Simulation summary

Au2Ni3AgIn2 (space group C222) by r2SCAN meta-GGA (remark: without LO-TO splitting) => top zone-centre optical mode 201 1/cm
TlInS2-III by r2SCAN meta-GGA => bulk modulus B 53 GPa